{"formula": "Sc2FePd", "sg": "P4/mmm", "xc": "optB88-vdW", "cell volume V [Å³]": 65.14, "number of atoms in the cell": 4}
{"formula": "TlCuTe", "sg": "P4/nmm", "xc": "r2SCAN", "volume of the unit cell (6 atoms) [Å³]": 160.9}
{"formula": "zircon-type yttrium arsenate", "sg": "I41/amd", "xc": "PBE", "cell volume [Å³]": 324.9, "number of formula units Z": 4}
{"formula": "Co2MnGe", "sg": "P4/mmm", "xc": "r2SCAN", "volume of the unit cell [Å³]": 46.36, "number of formula units Z": 1}
{"formula": "K5Cd2As3", "sg": "I4/mmm", "xc": "LDA", "unit cell volume (20 atoms) [Å³]": 557.8}
{"formula": "NaScTi2Se2S4", "sg": "C2/m", "xc": "r2SCAN", "conventional cell volume [Å³]": 466.6, "number of atoms in the cell": 20, "volume per atom [Å³]": 23.33}
{"formula": "Zn3Ru", "sg": "P63/mmc", "xc": "LDA", "unit cell volume [Å³]": 102.1, "number of atoms in the cell": 8}
{"formula": "Au3PdSn3", "sg": "R-3", "xc": "PBEsol", "volume of the unit cell (hexagonal axes) [Å³]": 929.2, "number of formula units Z": 6}
{"formula": "CdInPSe", "sg": "R3m", "xc": "r2SCAN", "unit-cell volume (hexagonal axes, Z = 3) [Å³]": 325.7}
{"formula": "Pd5Ag2Te", "sg": "I4mm", "xc": "HSE03+SOC", "volume of the conventional unit cell (16 atoms) [Å³]": 266.2}
{"formula": "WCo", "sg": "Pmma", "xc": "HSE06", "volume of the conventional unit cell [Å³]": 50.62, "number of atoms in the cell": 4}
{"formula": "HgMnTe3O12", "sg": "P2", "xc": "r2SCAN", "volume of the conventional unit cell (17 atoms) [Å³]": 231.5}
{"formula": "HgInSnO4", "sg": "Pmc21", "xc": "MACE-MPA-0 (machine-learned potential)", "unit cell volume (14 atoms) [Å³]": 203.9}
{"formula": "HgAl4P4Se", "sg": "R3m", "xc": "r2SCAN+rVV10", "unit cell volume (hexagonal axes) [Å³]": 651.6, "number of formula units Z": 3}
{"formula": "magnesium telluride (MgTe)", "sg": "F-43m", "xc": "PBE", "unit cell volume [Å³]": 275.8, "number of atoms in the cell": 8}
{"formula": "BaTiP2S8", "sg": "P-3", "xc": "PET-OMat-S+D3(BJ) (machine-learned potential)", "cell volume V (Z = 1) [Å³]": 252.1}
{"formula": "W5Ru3", "sg": "Pm", "xc": "r2SCAN", "unit cell volume (Z = 1) [Å³]": 121.8}
{"formula": "SrNbO2", "sg": "R-3m", "xc": "r2SCAN", "unit cell volume (hexagonal axes) [Å³]": 158.2, "number of formula units Z": 3}
{"formula": "Sn2Ge9C", "sg": "P3m1", "xc": "GFN1-xTB (tight binding)", "cell volume (Z = 1) [Å³]": 282.6, "volume per atom [Å³]": 23.55}
{"formula": "LiYNpS4", "sg": "Imma", "xc": "r2SCAN+rVV10", "cell volume V (Z = 4) [Å³]": 695.8}
{"formula": "Ag2SbAlSe4", "sg": "I-4", "xc": "BEEF-vdW", "cell volume V [Å³]": 467.7, "number of atoms in the cell": 16, "volume per atom [Å³]": 29.23}
{"formula": "CaZnSi", "sg": "Cmcm", "xc": "HSEsol", "cell volume (12 atoms) [Å³]": 248.5}
{"formula": "BeSnSb2", "sg": "I-42d", "xc": "r2SCAN+rVV10", "cell volume [Å³]": 445.0, "number of formula units Z": 4, "volume per atom [Å³]": 27.81}
{"formula": "Hf2AsSe6", "sg": "C2/m", "xc": "r2SCAN+rVV10", "cell volume V [Å³]": 453.6, "number of atoms in the cell": 18, "volume per atom [Å³]": 25.20}
{"formula": "MgTa2Ni9", "sg": "P-3m1", "xc": "PBEsol", "cell volume V [Å³]": 141.1, "number of formula units Z": 1}
{"formula": "Pd2HfGa", "sg": "Fm-3m", "xc": "LAK", "cell volume V [Å³]": 270.9, "number of formula units Z": 4}
{"formula": "CeAu2Al", "sg": "Fm-3m", "xc": "r2SCAN", "remark": "doubtful", "unit cell volume (Z = 4) [Å³]": 338.2}
{"formula": "In2AlSb3", "sg": "Cm", "xc": "r2SCANh+SOC", "cell volume (24 atoms) [Å³]": 788.6}
{"formula": "Cs2AuI3Br2", "sg": "P-1", "xc": "PBEsol", "unit cell volume (Z = 1) [Å³]": 343.6}
{"formula": "AuAlTe2", "sg": "R-3m", "xc": "PET-MAD-S 1.6 (machine-learned potential)", "unit cell volume (hexagonal axes) [Å³]": 293.4, "number of formula units Z": 3}
{"formula": "RhAl3", "sg": "P63/mmc", "xc": "r2SCAN", "volume of the conventional unit cell [Å³]": 121.2, "number of atoms in the cell": 8, "volume per atom [Å³]": 15.15}
{"formula": "Au2PdAg", "sg": "F-43m", "xc": "r2SCAN", "cell volume V (Z = 4) [Å³]": 269.7}